Calculated properties

At the r2SCAN level, LaSc(BO₃)₂ (R3̄) shows an electron effective mass of 8.20 m_e. At the r²SCAN+rVV10 level, C₁₅H₈F₃NO₂ (Cc) shows an electron effective mass of 4.40 m_e.